r2SCAN+U run on FeBi2Ba3O9 in P-3m1 finished: density of states at the Fermi energy including spin-orbit interaction = 0.08 per eV per atom
r2SCAN+U run on Zn2MnWO6 in P21/c finished: splitting between the top valence band and the next same-spin band = 0.00 eV
r2SCAN+rVV10 run on IrTlCl6 in R-3m finished: electron band mass = 2.40 m_e
r2SCAN+rVV10 run on C34H28CoN4O10 in P-1 finished: magnetization M = 0.04 μB per atom
r2SCAN with HSE06 band edges run on GaCuOS in P2_1/c, F atom occupying a S lattice site (F(S)) finished: charge-state transition level (+/-) referenced to the VBM = 1.02 eV, charge-state transition level (+/-) under the CBM = 0.32 eV
r2SCAN+rVV10 run on CoIn7As8S32 in I-4 (remark: the magnetic order is undecided) finished: magnetization M = 0.08 μB per atom
r2SCAN run on Pd2LaSrGe4 in Amm2 finished: modulus of rigidity (G) = 35.6 GPa, modulus of elasticity in tension = 93.5 GPa, transverse contraction ratio = 0.32, mass per unit volume = 7.07 g/cc, B = 83.4 GPa, universal anisotropy index A^U = 0.25
r2SCAN run on In5RhCe in P4/mmm finished: ħω_p = 3.65 eV, root-mean-square Fermi velocity = 4.97 ×10⁵ m/s, product of resistivity and mean free path = 20.7 ×10⁻¹⁶ Ω m², ω_p,min = 2.57 eV, ω_p,max = 4.08 eV, resistivity × MFP along the best axis = 17.1 ×10⁻¹⁶ Ω m²